We ran r2SCAN on orthorhombic Ru5CuAl6 (Immm, orthorhombic) and found that its ρλ along the worst axis is 24.4 ×10⁻¹⁶ Ω m².
When Yb2FeC4 (Ibam) is calculated with r2SCAN, the ρλ along the worst axis is 49.6 ×10⁻¹⁶ Ω m².
When monoclinic Pd4InBi (C2/m, monoclinic) is calculated with r2SCAN, the ρλ along the worst axis is 14.1 ×10⁻¹⁶ Ω m².
We ran r2SCAN on orthorhombic Fe5Rh6Zn (Immm, orthorhombic) and found that its ρλ along the worst axis is 18.5 ×10⁻¹⁶ Ω m² and its spin polarization of the current is 75 %.
When orthorhombic YNi5Sb3 (Cmcm, orthorhombic) is calculated with r2SCAN, the ρλ along the worst axis is 30.0 ×10⁻¹⁶ Ω m².
When W2Ni3Si Laves phase is calculated with r2SCAN, the ρλ along the worst axis is 15.7 ×10⁻¹⁶ Ω m² and the spin polarization of the current is -3 %.
We ran r2SCAN on tetragonal Y5Zn2Sb (I4/mcm, tetragonal) and found that its ρλ along the worst axis is 41.1 ×10⁻¹⁶ Ω m².
We ran r2SCAN+rVV10 on Sr3LaY3Te8 (R-3m) and found that its ρλ along the worst axis is 41.0 ×10⁻¹⁶ Ω m².
When orthorhombic Zr3Ni6As5 (Pmmn, orthorhombic) is calculated with r2SCAN, the ρλ along the worst axis is 34.2 ×10⁻¹⁶ Ω m².
When Sr2GaSn2 (C2/m) is calculated with r2SCAN, the ρλ along the worst axis is 110 ×10⁻¹⁶ Ω m².
When orthorhombic LaMgPtAl (Amm2, orthorhombic) is calculated with r2SCAN, the ρλ along the worst axis is 22.2 ×10⁻¹⁶ Ω m².
When orthorhombic Sr2Ag3Ga2 (Cmcm, orthorhombic) is calculated with r2SCAN, the ρλ along the worst axis is 31.5 ×10⁻¹⁶ Ω m².